Simulation summary

BaCu2GeS3Se in P1, +2% biaxial strain in the (100) plane
functional: GGA-PBEsol
lowest ω_opt(Γ) (< 0 if imaginary): 30.85 cm-1

BiHf2N in P63/mmc, hexagonal
functional: HSE
lowest ω_opt(Γ) (< 0 if imaginary): 59.41 cm-1

ordered BaYAgSe0.5S2.5 in Cm, monoclinic
functional: r²SCAN
lowest ω_opt(Γ) (< 0 if imaginary): 16.43 cm-1
orientationally averaged electronic relative permittivity ε_r,∞: 6.087
direction-averaged n(0): 2.467

TaNb3PN3 in Cm
functional: r²SCAN
lowest ω_opt(Γ) (< 0 if imaginary): 161.5 cm-1

CN3Ta3Ti in P3m1, trigonal
functional: MACE-MPA-0 (machine-learned potential)
lowest ω_opt(Γ) (< 0 if imaginary): 59.45 cm-1

TiV3CN3 in Pm-3m
functional: HSE
lowest ω_opt(Γ) (< 0 if imaginary): 189.6 cm-1

Cl2Cs2F4Ti in C2/m, monoclinic, pressurized to 1 GPa
functional: r²SCAN
lowest ω_opt(Γ) (< 0 if imaginary): 36.44 cm-1

BaCdO2 in R-3m
functional: r²SCAN
lowest ω_opt(Γ) (< 0 if imaginary): 73.58 cm-1
orientationally averaged electronic relative permittivity ε_r,∞: 4.720
direction-averaged n(0): 2.172
extraordinary minus ordinary refractive index: -0.081

Y2SbO2 in I4/mmm
functional: r²SCAN
lowest ω_opt(Γ) (< 0 if imaginary): 67.75 cm-1

Al2CuSc in P4/mmm, tetragonal
functional: HISS
lowest ω_opt(Γ) (< 0 if imaginary): 118.1 cm-1

Sc3SeW2 in Immm, orthorhombic
functional: GGA-PBEsol
lowest ω_opt(Γ) (< 0 if imaginary): -108.8 cm-1

Ag3AuSeTe in R3, rhombohedral, biaxially strained by -1.6% in the (0001) plane
functional: r²SCAN
lowest ω_opt(Γ) (< 0 if imaginary): 47.03 cm-1

InAl3N3P in Pm
functional: HSE
lowest ω_opt(Γ) (< 0 if imaginary): 111.5 cm-1

VGaF6 in R-3, +1.5% biaxial strain in the (0001) plane
functional: r²SCAN
lowest ω_opt(Γ) (< 0 if imaginary): 125.5 cm-1

delafossite PdCoO2 in R-3m, +1.5% uniaxial strain along [1-100]
functional: r²SCAN
lowest ω_opt(Γ) (< 0 if imaginary): 161.7 cm-1

Pt2Mo-type Ni2V
functional: HISS
lowest ω_opt(Γ) (< 0 if imaginary): 177.6 cm-1

Tl3In2Cl2Br3 in Cm, +2.4% biaxial strain in the (001) plane
functional: GGA-PBEsol
lowest ω_opt(Γ) (< 0 if imaginary): 25.96 cm-1

CPb8Si7 in R3m, rhombohedral
functional: GGA-PBEsol
lowest ω_opt(Γ) (< 0 if imaginary): 10.87 cm-1

wurtzite SZn
functional: GGA-PBEsol
lowest ω_opt(Γ) (< 0 if imaginary): 69.07 cm-1
mean phonon thermal conductivity κ_ph at a temperature of 300 K: 41.76 W/m-K
in-plane (⊥ c) lattice thermal conductivity at 300 K: 41.34 W/m-K
c-axis phonon thermal conductivity κ_ph at T = 300 K: 42.62 W/m-K
average lattice thermal conductivity of the isotopically pure crystal at 300 K: 47.27 W/m-K
measured: SZn (cubic, F-43m): thermal conductivity 0.27 W/(cm K) (300 K); SZn (wurtzite, P63mc): thermal conductivity 27 W/(m K) (in the basal plane); SZn (zincblende, F-43m): thermal conductivity 26.4 W/(m K) (273 K, natural mineral)

CdF4Tl2 in I4/mmm, tetragonal
functional: r²SCAN
lowest ω_opt(Γ) (< 0 if imaginary): -44.37 cm-1
orientationally averaged electronic relative permittivity ε_r,∞: 3.219
direction-averaged n(0): 1.794
extraordinary minus ordinary refractive index: 0.051

MgZn7O8 in P3m1, -3% biaxial strain in the (0001) plane
functional: r²SCAN
lowest ω_opt(Γ) (< 0 if imaginary): 85.59 cm-1
orientationally averaged electronic relative permittivity ε_r,∞: 4.067
direction-averaged n(0): 2.017

YAgSeS in P3m1, -1% biaxial strain in the (0001) plane
functional: GGA-PBEsol
lowest ω_opt(Γ) (< 0 if imaginary): 15.48 cm-1
orientationally averaged electronic relative permittivity ε_r,∞: 8.141
direction-averaged n(0): 2.853
extraordinary minus ordinary refractive index: -0.017

φ-AgIn2, biaxially strained by -3% in the (001) plane
functional: PET-MAD-S 1.6 (machine-learned potential)
lowest ω_opt(Γ) (< 0 if imaginary): 26.20 cm-1

ScPt2Zn in I4/mmm, -2.25% uniaxial strain along [100]
functional: HSE
lowest ω_opt(Γ) (< 0 if imaginary): 102.6 cm-1